First-principles data

r²SCAN+D3(BJ) predicts that Bi3SbSeTe5 [R3m] (+2% biaxial strain in the (0001) plane) has a total energy per atom referenced to zero strain of 5.759 meV atom⁻¹ and an average of the two in-plane principal stresses (tension taken as positive) of 1.358 GPa. DFT-r2SCAN gives trigonal silver dicyanamide [P3₁21] (under uniaxial strain of +1% in the [11̄00] direction) a total energy per atom referenced to zero strain of 0.039 meV atom⁻¹ and a uniaxial stress (+ tensile, − compressive) of 0.085 GPa.